DFT results

Q: What does DFT (r2SCAN) give for ZrGe2 (space group Fddd)?
A: The 400–700 nm absorption cross section per volume of a sphere in water in the small-particle limit is 11 μm²/μm³ and the 700–1350 nm absorption cross section per volume of a sphere in water in the small-particle limit is 4.9 μm²/μm³.

Task: estimate the DFT (r2SCAN) result for AgInMg3 (space group Pm-3m).
Answer: 400–700 nm absorption cross section per volume of a sphere in water in the small-particle limit 7.9 μm²/μm³ and 700–1350 nm absorption cross section per volume of a sphere in water in the small-particle limit 1.9 μm²/μm³

Task: estimate the DFT (r2SCAN) result for AsNiSc (space group Pnma).
Answer: 400–700 nm absorption cross section per volume of a sphere in water in the small-particle limit 13 μm²/μm³ and 700–1350 nm absorption cross section per volume of a sphere in water in the small-particle limit 3.5 μm²/μm³

Task: estimate the DFT (r2SCAN) result for Pt2ScSr (space group R-3m).
Answer: 400–700 nm absorption cross section per volume of a sphere in water in the small-particle limit 17 μm²/μm³ and 700–1350 nm absorption cross section per volume of a sphere in water in the small-particle limit 6.3 μm²/μm³

Q: What does DFT (r2SCAN) give for UFe8Al4 (space group I4/mmm)?
A: The 400–700 nm absorption cross section per volume of a sphere in water in the small-particle limit is 15 μm²/μm³ and the 700–1350 nm absorption cross section per volume of a sphere in water in the small-particle limit is 3.8 μm²/μm³.

Task: estimate the DFT (r2SCAN) result for Al2Ir3Zr (space group P4/mmm).
Answer: 400–700 nm absorption cross section per volume of a sphere in water in the small-particle limit 12 μm²/μm³ and 700–1350 nm absorption cross section per volume of a sphere in water in the small-particle limit 9.7 μm²/μm³

Q: What does DFT (r2SCAN) give for Ag2Mg2Y (space group P-3m1)?
A: The 400–700 nm absorption cross section per volume of a sphere in water in the small-particle limit is 23 μm²/μm³ and the 700–1350 nm absorption cross section per volume of a sphere in water in the small-particle limit is 6.4 μm²/μm³.

Q: What does DFT (r2SCAN) give for Ga6MgPt (space group C2/m)?
A: The 400–700 nm absorption cross section per volume of a sphere in water in the small-particle limit is 9.7 μm²/μm³ and the 700–1350 nm absorption cross section per volume of a sphere in water in the small-particle limit is 2.8 μm²/μm³.

Q: What does DFT (r2SCAN) give for Ir5Mo4Nb (space group P4/mmm)?
A: The 400–700 nm absorption cross section per volume of a sphere in water in the small-particle limit is 8.0 μm²/μm³ and the 700–1350 nm absorption cross section per volume of a sphere in water in the small-particle limit is 3.8 μm²/μm³.

Q: What does DFT (r2SCAN) give for AgGaY (space group Imm2)?
A: The 400–700 nm absorption cross section per volume of a sphere in water in the small-particle limit is 20 μm²/μm³ and the 700–1350 nm absorption cross section per volume of a sphere in water in the small-particle limit is 4.9 μm²/μm³.

Q: What does DFT (r2SCAN) give for AlIn5La (space group P4/mmm)?
A: The 400–700 nm absorption cross section per volume of a sphere in water in the small-particle limit is 15 μm²/μm³ and the 700–1350 nm absorption cross section per volume of a sphere in water in the small-particle limit is 2.7 μm²/μm³.

Q: What does DFT (r2SCAN) give for CaIn2Pt4Y (space group P-6m2)?
A: The 400–700 nm absorption cross section per volume of a sphere in water in the small-particle limit is 23 μm²/μm³ and the 700–1350 nm absorption cross section per volume of a sphere in water in the small-particle limit is 5.5 μm²/μm³.

Task: estimate the DFT (r2SCAN) result for CoCrN2 (space group I-42d).
Answer: 400–700 nm absorption cross section per volume of a sphere in water in the small-particle limit 15 μm²/μm³ and 700–1350 nm absorption cross section per volume of a sphere in water in the small-particle limit 5.0 μm²/μm³

Task: estimate the DFT (r2SCAN) result for PtScZn4 (space group Pmma).
Answer: 400–700 nm absorption cross section per volume of a sphere in water in the small-particle limit 17 μm²/μm³ and 700–1350 nm absorption cross section per volume of a sphere in water in the small-particle limit 5.2 μm²/μm³

Q: What does r2SCAN+rVV10 give for Br6In2Tl3 (space group C2/m)?
A: The 400–700 nm absorption cross section per volume of a sphere in water in the small-particle limit is 4.1 μm²/μm³ and the 700–1350 nm absorption cross section per volume of a sphere in water in the small-particle limit is 0.98 μm²/μm³.

Task: estimate the DFT (r2SCAN) result for Nb2PdPt6 (space group C2/m).
Answer: 400–700 nm absorption cross section per volume of a sphere in water in the small-particle limit 8.6 μm²/μm³ and 700–1350 nm absorption cross section per volume of a sphere in water in the small-particle limit 3.0 μm²/μm³

Q: What does r2SCAN+rVV10 give for CsEuS2 (space group R-3m)?
A: The 400–700 nm absorption cross section per volume of a sphere in water in the small-particle limit is 5.5 μm²/μm³ and the 700–1350 nm absorption cross section per volume of a sphere in water in the small-particle limit is 5.2 μm²/μm³.

Q: What does DFT (r2SCAN) give for Ge3NiSc3 (space group C2/m)?
A: The 400–700 nm absorption cross section per volume of a sphere in water in the small-particle limit is 14 μm²/μm³ and the 700–1350 nm absorption cross section per volume of a sphere in water in the small-particle limit is 7.1 μm²/μm³.

Task: estimate the DFT (r2SCAN) result for Au4La2Zn5 (space group Fmmm).
Answer: 400–700 nm absorption cross section per volume of a sphere in water in the small-particle limit 20 μm²/μm³ and 700–1350 nm absorption cross section per volume of a sphere in water in the small-particle limit 5.4 μm²/μm³

Task: estimate the DFT (r2SCAN) result for Cu3IrMg2 (space group R-3m).
Answer: 400–700 nm absorption cross section per volume of a sphere in water in the small-particle limit 17 μm²/μm³ and 700–1350 nm absorption cross section per volume of a sphere in water in the small-particle limit 5.0 μm²/μm³

Task: estimate the DFT (r2SCAN) result for Mn2SnTi (space group Fm-3m).
Answer: 400–700 nm absorption cross section per volume of a sphere in water in the small-particle limit 17 μm²/μm³ and 700–1350 nm absorption cross section per volume of a sphere in water in the small-particle limit 5.3 μm²/μm³

Task: estimate the DFT (r2SCAN) result for Ca3Rh2Zn (space group R-3c).
Answer: 400–700 nm absorption cross section per volume of a sphere in water in the small-particle limit 21 μm²/μm³ and 700–1350 nm absorption cross section per volume of a sphere in water in the small-particle limit 6.5 μm²/μm³

Q: What does DFT (r2SCAN) give for YTaFe2 (space group P4/mmm)?
A: The 400–700 nm absorption cross section per volume of a sphere in water in the small-particle limit is 14 μm²/μm³ and the 700–1350 nm absorption cross section per volume of a sphere in water in the small-particle limit is 5.8 μm²/μm³.

Task: estimate the DFT (r2SCAN) result for CuRh2Zn (space group Cm).
Answer: 400–700 nm absorption cross section per volume of a sphere in water in the small-particle limit 13 μm²/μm³ and 700–1350 nm absorption cross section per volume of a sphere in water in the small-particle limit 4.2 μm²/μm³

Q: What does DFT (r2SCAN) give for AsNiTa4 (space group I422)?
A: The 400–700 nm absorption cross section per volume of a sphere in water in the small-particle limit is 12 μm²/μm³ and the 700–1350 nm absorption cross section per volume of a sphere in water in the small-particle limit is 4.5 μm²/μm³.

Q: What does DFT (r2SCAN) give for Ca2Cu9La (space group R-3m)?
A: The 400–700 nm absorption cross section per volume of a sphere in water in the small-particle limit is 26 μm²/μm³ and the 700–1350 nm absorption cross section per volume of a sphere in water in the small-particle limit is 3.8 μm²/μm³.

Task: estimate the DFT (r2SCAN) result for NiRh7 (space group Fm-3m).
Answer: 400–700 nm absorption cross section per volume of a sphere in water in the small-particle limit 7.2 μm²/μm³ and 700–1350 nm absorption cross section per volume of a sphere in water in the small-particle limit 1.6 μm²/μm³

Task: estimate the DFT (r2SCAN) result for C2Ga2MoTa3 (space group P3m1).
Answer: 400–700 nm absorption cross section per volume of a sphere in water in the small-particle limit 13 μm²/μm³ and 700–1350 nm absorption cross section per volume of a sphere in water in the small-particle limit 5.1 μm²/μm³

Q: What does DFT (r2SCAN) give for AlNiTb (space group P-62m)?
A: The 400–700 nm absorption cross section per volume of a sphere in water in the small-particle limit is 15 μm²/μm³ and the 700–1350 nm absorption cross section per volume of a sphere in water in the small-particle limit is 6.3 μm²/μm³.

Task: estimate the DFT (r2SCAN) result for ZrCoRhAl (space group F-43m).
Answer: 400–700 nm absorption cross section per volume of a sphere in water in the small-particle limit 10 μm²/μm³ and 700–1350 nm absorption cross section per volume of a sphere in water in the small-particle limit 5.7 μm²/μm³

Q: What does DFT (r2SCAN) give for FeTi2V (space group P4/mmm)?
A: The 400–700 nm absorption cross section per volume of a sphere in water in the small-particle limit is 10 μm²/μm³ and the 700–1350 nm absorption cross section per volume of a sphere in water in the small-particle limit is 2.9 μm²/μm³.

Task: estimate the DFT (r2SCAN) result for NdSnZn (space group P63/mmc).
Answer: 400–700 nm absorption cross section per volume of a sphere in water in the small-particle limit 13 μm²/μm³ and 700–1350 nm absorption cross section per volume of a sphere in water in the small-particle limit 3.2 μm²/μm³